PBEsol run on Ra1 S1 Sr1 Te1 [R3m], in the unit cell of BaSrSTe finished: Debye temperature Θ_D from the average sound velocity = 206.9 K
PBEsol run on Sn2Ge3C [Imm2] finished: Debye temperature Θ_D from the average sound velocity = 305.9 K
PET-OMat-S (machine-learned potential) run on Pb3 S1 Se1 Sn3 Te4 [Pm], superlattice period 1 + 1 finished: Debye temperature Θ_D from the average sound velocity = 156.5 K
PBEsol run on Al3 In3 P5 Sb1 [P3m1] finished: Debye temperature Θ_D from the average sound velocity = 315.5 K
PBEsol run on Mg3 S2 Te1 [Immm] finished: Debye temperature Θ_D from the average sound velocity = 415.0 K
PBEsol run on InAl2P2Sb [P3m1] finished: Debye temperature Θ_D from the average sound velocity = 291.8 K
PET-OMat-S (machine-learned potential) run on C3 Ca1 Mg1 [Pmn2_1] finished: Debye temperature Θ_D from the average sound velocity = 491.1 K
PBEsol run on Hg1 Pb1 Sn2 Te4 [P2/m] finished: Debye temperature Θ_D from the average sound velocity = 145.2 K
r2SCAN run on Nb1 Ni1 Si1 [Pnma] finished: Debye temperature Θ_D from the average sound velocity = 527.1 K
PBEsol run on Na1 Se1 Te1 Y1 [R3m] finished: Debye temperature Θ_D from the average sound velocity = 237.4 K
HSE06 run on Pd1 Rh2 [I4/mmm] finished: Debye temperature Θ_D from the average sound velocity = 395.8 K
PBEsol run on MgRuTe [F-43m] finished: Debye temperature Θ_D from the average sound velocity = 220.8 K